compound, space group, functional, result
rhombohedral MoAsF, R3m, MACE-MPA-0+D3(BJ) (machine-learned potential), "unit-cell volume (hexagonal axes, Z = 3) 176.9 Å³"
HfRh2Zn, Fm-3m, rVV10, unit-cell volume 252.7 Å³; number of atoms in the cell 16; volume per atom 15.80 Å³
TaAu, P4/nmm, DFT-LDA, unit-cell volume 67.79 Å³; number of formula units Z 2
cubic BaTiO3, Pm-3m, optB88-vdW, unit-cell volume (Z = 1) 65.00 Å³
tetragonal BiCdHf, P4/nmm, r2SCAN meta-GGA, unit-cell volume (6 atoms) 148.6 Å³
triclinic AlInCu2S2TeSe, P1, PET-MAD-S 1.6 (machine-learned potential), unit-cell volume 541.6 Å³; number of formula units Z 3
cubic perovskite NiCaH3, -, DFT (PBE), unit-cell volume (5 atoms) 43.79 Å³
δ′-niobium nitride, -, r2SCAN meta-GGA, unit-cell volume 42.61 Å³; number of formula units Z 2
MgSiO3, Cmme, r2SCAN meta-GGA, unit-cell volume 279.0 Å³; number of atoms in the cell 20
tetragonal Fe2AcGe2, I4/mmm, r2SCAN meta-GGA, unit-cell volume (Z = 2) 196.0 Å³
Sn3H12GaN, R3m, r²SCAN+D3(BJ), unit-cell volume (hexagonal axes) 745.7 Å³; number of atoms in the cell 51; volume per atom 14.62 Å³
monoclinic Ga4Sc3Y2, P21/c, r2SCAN meta-GGA, unit-cell volume 394.4 Å³; number of formula units Z 2
monoclinic Bi2OSeCl2, Cm, r²SCAN+D3(BJ), unit-cell volume (12 atoms) 297.4 Å³
cubic AlNiCuAg, F-43m, DFT (PBEsol), unit-cell volume (Z = 4) 209.2 Å³; volume per atom 13.07 Å³
orthorhombic Fe3KO6, Cmcm, r²SCAN+U, unit-cell volume (Z = 4) 578.4 Å³; volume per atom 14.46 Å³
tetragonal HgCdSe2, I-42d, HSE06 hybrid DFT, unit-cell volume 468.3 Å³; number of formula units Z 4; volume per atom 29.27 Å³
B5AlSb6, P3m1, DFT (PBE), unit-cell volume 240.5 Å³; number of atoms in the cell 12; volume per atom 20.04 Å³
triclinic molybdenum oxytetrachloride, P-1, r²SCAN+D4, unit-cell volume 289.4 Å³; number of atoms in the cell 12; volume per atom 24.12 Å³
B2Nb2S7O, Cm, MACE-MPA-0 (machine-learned potential), unit-cell volume (Z = 2) 422.9 Å³
tetragonal hafnium oxide, P42/nmc, DFT-LDA, unit-cell volume 63.28 Å³; number of formula units Z 2
monoclinic PbSnGe2Se4, Pm, r²SCAN+rVV10, unit-cell volume (8 atoms) 205.2 Å³
orthorhombic Al5PtPdCa, Imm2, r2SCAN meta-GGA, unit-cell volume (Z = 2) 291.4 Å³
tetragonal SnAg, I4/m, r2SCAN meta-GGA, unit-cell volume 360.7 Å³; number of atoms in the cell 16
tetragonal SnGeSe2, P4/mmm, r2SCAN meta-GGA, unit-cell volume (4 atoms) 99.29 Å³